DFT results

AlAu3Zn2 (space group Cmmm) by r2SCAN meta-GGA → ratio of absorption cross-section to particle volume for a small sphere suspended in water at wavelengths of 400 to 700 nm 10 μm²/μm³, ratio of absorption cross-section to particle volume for a small sphere suspended in water at wavelengths of 700 to 1350 nm 3.1 μm²/μm³
Au2BaSn2 (space group P4/nmm) by r2SCAN meta-GGA → ratio of absorption cross-section to particle volume for a small sphere suspended in water at wavelengths of 400 to 700 nm 21 μm²/μm³, ratio of absorption cross-section to particle volume for a small sphere suspended in water at wavelengths of 700 to 1350 nm 6.8 μm²/μm³
B2Ru3Sm (space group P6/mmm) by r2SCAN meta-GGA → ratio of absorption cross-section to particle volume for a small sphere suspended in water at wavelengths of 400 to 700 nm 16 μm²/μm³, ratio of absorption cross-section to particle volume for a small sphere suspended in water at wavelengths of 700 to 1350 nm 4.9 μm²/μm³
Pd9Ta2Zr (space group I4/mmm) by r2SCAN meta-GGA → ratio of absorption cross-section to particle volume for a small sphere suspended in water at wavelengths of 400 to 700 nm 7.0 μm²/μm³, ratio of absorption cross-section to particle volume for a small sphere suspended in water at wavelengths of 700 to 1350 nm 3.5 μm²/μm³
HfV2 (space group I4122) by r2SCAN meta-GGA → ratio of absorption cross-section to particle volume for a small sphere suspended in water at wavelengths of 400 to 700 nm 11 μm²/μm³, ratio of absorption cross-section to particle volume for a small sphere suspended in water at wavelengths of 700 to 1350 nm 3.9 μm²/μm³
As3BiSb2Y6 (space group C2/m) by r2SCAN+rVV10 → ratio of absorption cross-section to particle volume for a small sphere suspended in water at wavelengths of 400 to 700 nm 11 μm²/μm³, ratio of absorption cross-section to particle volume for a small sphere suspended in water at wavelengths of 700 to 1350 nm 5.0 μm²/μm³
Sr2RhSi (space group R3m) by r2SCAN+rVV10 → ratio of absorption cross-section to particle volume for a small sphere suspended in water at wavelengths of 400 to 700 nm 38 μm²/μm³, ratio of absorption cross-section to particle volume for a small sphere suspended in water at wavelengths of 700 to 1350 nm 6.4 μm²/μm³
CsO8TeV2 (space group P-3) by r2SCAN meta-GGA → ratio of absorption cross-section to particle volume for a small sphere suspended in water at wavelengths of 400 to 700 nm 6.3 μm²/μm³, ratio of absorption cross-section to particle volume for a small sphere suspended in water at wavelengths of 700 to 1350 nm 7.2 μm²/μm³
AuRhSr6 (space group C2/m) by r2SCAN+rVV10 → ratio of absorption cross-section to particle volume for a small sphere suspended in water at wavelengths of 400 to 700 nm 48 μm²/μm³, ratio of absorption cross-section to particle volume for a small sphere suspended in water at wavelengths of 700 to 1350 nm 7.9 μm²/μm³
AuCoSe4 (space group P2/m) by r2SCAN meta-GGA → ratio of absorption cross-section to particle volume for a small sphere suspended in water at wavelengths of 400 to 700 nm 12 μm²/μm³, ratio of absorption cross-section to particle volume for a small sphere suspended in water at wavelengths of 700 to 1350 nm 2.4 μm²/μm³
ordered W1.5Mo1.5B2 (space group Amm2) by r2SCAN meta-GGA → ratio of absorption cross-section to particle volume for a small sphere suspended in water at wavelengths of 400 to 700 nm 15 μm²/μm³, ratio of absorption cross-section to particle volume for a small sphere suspended in water at wavelengths of 700 to 1350 nm 3.3 μm²/μm³
Fe3Al2Ge (space group P63/mmc) by r2SCAN meta-GGA → ratio of absorption cross-section to particle volume for a small sphere suspended in water at wavelengths of 400 to 700 nm 10 μm²/μm³, ratio of absorption cross-section to particle volume for a small sphere suspended in water at wavelengths of 700 to 1350 nm 4.3 μm²/μm³